Simulation summary

CdIrSrZn (Cm) was studied in r2SCAN+rVV10, where its computed energy band gap equals 0.00 eV.

Within HSE, InNaSSe (R3m) is found to have a computed energy band gap of 2.09 eV.

In the lab, Cl2Hg3Te2 (I213) shows a band gap of 3.0 eV. Cl2Hg3Te2 (I213) was studied in GW (G0W0 from r2SCAN), where its computed energy band gap equals 3.13 eV.

Al3O7V (R3m) (same cell size and shape as Ga3VO7) was studied in r2SCAN50, where its computed energy band gap equals 8.30 eV.

Within HSE, F9Hg2K3Na (P-3m1) is found to have a computed energy band gap of 0.00 eV.

Al4As5Ga4P3 (Cm) was studied in PBE0, where its computed energy band gap equals 2.66 eV.

Within HSE, AlF6NOZn (Imma) is found to have a computed energy band gap of 2.39 eV.

Within HSE, LiN5Sc2Ti2 (P-1) is found to have a computed energy band gap of 0.95 eV.

HfNbZr3 (P-1) was studied in r²SCAN, where its computed energy band gap equals 0.00 eV.

Within HSE, Mg5S2SeTe2 (C2/m) is found to have a computed energy band gap of 1.36 eV.

Al2MgN2 (R-3m) was studied in r²SCAN, where its computed energy band gap equals 0.96 eV.

NaAgGa2S2Te2 (C2) (on the lattice of NaAgAl2S2Te2) was studied in GGA-PBEsol, where its computed energy band gap equals 1.23 eV.

CuIn2LiTe4 (I-4) was studied in HSE, where its computed energy band gap equals 1.52 eV.

In experiments on unstrained Ge3Ru2 (high-temperature, P-4c2), the band gap is 0.34 eV (thermal gap). Ge3Ru2 (R-3c) (+1% biaxial strain parallel to (10-10)) was studied in HSE, where its computed energy band gap equals 0.89 eV.

Within r²SCAN, SrNi2Cu (R3m) is found to have a computed energy band gap of 0.00 eV.

Sc2ZrN3 (Immm) (-1.5% uniaxial strain along [010]) was studied in HSE, where its computed energy band gap equals 0.00 eV.

Within r²SCAN, In2Mg5Zn (I4/mmm) is found to have a computed energy band gap of 0.00 eV.

Within HSE03+SOC, C3NZr4 (Cmmm) is found to have a computed energy band gap of 0.00 eV.

CLi3O7SiV (P21/m) was studied in HSE, where its computed energy band gap equals 3.42 eV.

Within G0W0 with spin-orbit coupling, Ba6Y2In4O15 (P2/c) is found to have a computed energy band gap of 3.96 eV.

Within HSE, CoMnNi8Pd2 (P-1) (+2.4% biaxial strain parallel to (001)) is found to have a computed energy band gap of 0.00 eV.

Within LDA, BaTe3 (C2/m) is found to have a computed energy band gap of 0.00 eV.

Within r²SCAN, BaZn3Ge2 (C2/m) is found to have a computed energy band gap of 0.00 eV.

Within r2SCAN0+SOC, Al2As3In3Sb2 (R3m) (uniaxial [1-100] strain of +2%) is found to have a computed energy band gap of 0.83 eV.